compound & space group & functional & result \\
\hline
CNNb2 & R-3m & GGA-PBEsol & volume of the unit cell (hexagonal axes) 129.9 Å³; number of atoms in the cell 12; volume per atom 10.82 Å³ \\
GeO4Ti & F-43m & r2SCAN meta-GGA & volume of the unit cell 543.8 Å³; number of formula units Z 4 \\
CuF4Ni & I41md & r2SCAN meta-GGA & volume of the unit cell (24 atoms) 265.2 Å³ \\
AuSe2Sn3 & I4/mmm & r2SCAN meta-GGA & volume of the unit cell (12 atoms) 301.9 Å³; volume per atom 25.16 Å³ \\
SbTm & F-43m & MACE-MPA-0 (machine-learned potential) & volume of the unit cell (8 atoms) 324.1 Å³ \\
Be4FeRu3Si4 & Imm2 & r2SCAN meta-GGA & volume of the unit cell 258.8 Å³; number of atoms in the cell 24; volume per atom 10.78 Å³ \\
hexagonal InNi3 & - & r2SCAN+rVV10 & volume of the unit cell (Z = 2) 100.2 Å³ \\
PdPt5Ta4 & Amm2 & GGA-PBEsol & volume of the unit cell 314.1 Å³; number of atoms in the cell 20; volume per atom 15.70 Å³ \\